- Zn4S3Se [P3m1]: PET-OMAD-S (machine-learned potential) conventional cell volume 159.9 Å³, number of atoms in the cell 8
- Ti2RhGa [Pmmm]: PET-OMat-S (machine-learned potential) conventional cell volume 61.24 Å³, number of atoms in the cell 4
- lutetium trifluoride [P-3m1]: PBEsol conventional cell volume (4 atoms) 52.78 Å³
- EuCuSH [P4/nmm]: PBEsol conventional cell volume (8 atoms) 117.1 Å³, volume per atom 14.63 Å³
- Ga2TeSe [P-3m1]: PBE+D3(BJ) conventional cell volume 217.9 Å³, number of atoms in the cell 8
- Nb6RhPt [P4/mmm]: PBEsol conventional cell volume (8 atoms) 133.8 Å³
- Sn6S5Se [P-3m1]: HSE06 conventional cell volume (Z = 1) 298.6 Å³
- full-Heusler Mn2VAl: PBE+D3 conventional cell volume 190.1 Å³, number of formula units Z 4
- WPO5 [Pnma]: PET-OMAD-S (machine-learned potential) conventional cell volume (28 atoms) 397.6 Å³
- caesium niobate [P-1]: r2SCAN+rVV10 conventional cell volume (Z = 4) 392.0 Å³
- La2Cu3ZnSn4 [P-4m2]: r²SCAN conventional cell volume 218.3 Å³, number of atoms in the cell 10
- TlPb2LaS4 [P2/m]: r2SCAN+rVV10 conventional cell volume (Z = 1) 216.3 Å³
- Hf3ZrO8 [P-4m2]: PBEsol conventional cell volume (12 atoms) 130.4 Å³
- Ca2Pd6Sn [P-3m1]: PET-MAD-S 1.6 (machine-learned potential) conventional cell volume 171.1 Å³, number of atoms in the cell 9
- Ti4GaC3 [P63/mmc]: r²SCAN conventional cell volume 190.4 Å³, number of atoms in the cell 16, volume per atom 11.90 Å³
- Ag2MnSnS4 [I-42m]: PBE conventional cell volume 389.8 Å³, number of atoms in the cell 16, volume per atom 24.36 Å³